crystal  space group  theory  result
Pd7AsP2  I4/mmm  r2SCAN  mean Bader charge on palladium atoms -0.02 e; mean Bader charge on arsenic atoms 0.05 e; mean Bader charge on phosphorus atoms 0.05 e
Li4InTaO6  C2  r2SCAN  mean Bader charge on lithium atoms 0.91 e; mean Bader charge on indium atoms 1.92 e; mean Bader charge on tantalum atoms 2.97 e; mean Bader charge on oxygen atoms -1.42 e